First-principles data

r2SCAN+rVV10 run on InGa3PSb3 (P3m1, trigonal), under uniaxial strain of +2% in the [0001] direction, other dimensions fixed finished: energy relative to the unstrained cell = 4.366 meV/atom, uniaxial stress, positive in tension = 2.471 GPa
DFT-PBEsol run on CuAgZnSiSTe3 (P1, triclinic), biaxially strained by +1.6% in the (001) plane finished: energy relative to the unstrained cell = 2.315 meV/atom, mean in-plane stress, positive in tension = 0.914 GPa
DFT (r2SCAN) run on L12 Pt3Ni, [110]–[001] shear strain: +2.25% (remark: doubtful: the cells may be in different spin or electronic states, so their differences needn't come from the stated change) finished: energy relative to the unstrained cell = -6.255 meV/atom
PET-MAD-S 1.6 (machine-learned potential) run on Zr2Ti4GeAs2 (Amm2), +3% biaxial strain in the (001) plane, other dimensions held finished: energy relative to the unstrained cell = 27.22 meV/atom, mean in-plane stress, positive in tension = 7.708 GPa
PET-MAD-S 1.6 (machine-learned potential) run on TiRh2Al5 (Cm, monoclinic), +0.8% [001] uniaxial strain finished: energy relative to the unstrained cell = 0.020 meV/atom, uniaxial stress, positive in tension = 0.149 GPa
r2SCAN+D3(BJ)-ATM run on LT-ZrMo2O8, +2% [010] uniaxial strain finished: energy relative to the unstrained cell = 0.953 meV/atom, uniaxial stress, positive in tension = 0.838 GPa
CHGNet 0.3.0 (machine-learned potential) run on CeFeGe3 (I4mm, tetragonal), -2% [001] uniaxial strain finished: energy relative to the unstrained cell = 1.060 meV/atom, uniaxial stress, positive in tension = -0.800 GPa
PET-OMat-S (machine-learned potential) run on MoAu4 (C2/m, monoclinic), biaxially strained by -1% in the (010) plane finished: energy relative to the unstrained cell = 1.125 meV/atom, mean in-plane stress, positive in tension = -1.092 GPa
MEAM (force field) run on PtCu3 (Pmm2, orthorhombic), -2% [010] uniaxial strain (remark: doubtful: it relaxed to a cell whose proportions differ from the given one's by over 8%) finished: energy relative to the unstrained cell = 2.766 meV/atom, uniaxial stress, positive in tension = -3.438 GPa
PET-OMAD-S (machine-learned potential) run on Ga2AlNP2 (I-4m2, tetragonal), biaxially strained by -2.4% in the (001) plane finished: energy relative to the unstrained cell = 8.709 meV/atom, mean in-plane stress, positive in tension = -3.587 GPa
vdW-DF2 run on SrHfV2O8 (C2/m, monoclinic), under uniaxial strain of +1.5% in the [001] direction, other dimensions fixed finished: energy relative to the unstrained cell = 0.892 meV/atom, uniaxial stress, positive in tension = 1.415 GPa
SevenNet-l3i5+D3(BJ) (machine-learned potential) run on Bi2O2ClBr, atomically thin sheet, biaxial in-plane strain ε = +1% finished: energy relative to the unstrained cell = 1.885 meV/atom, mean in-plane stress, positive in tension = 1.171 N/m
DFT (r2SCAN) run on 2H-CuAlO2 (P63/mmc), +1.6% uniaxial strain along [11-20] finished: energy relative to the unstrained cell = 2.117 meV/atom, uniaxial stress, positive in tension = 4.475 GPa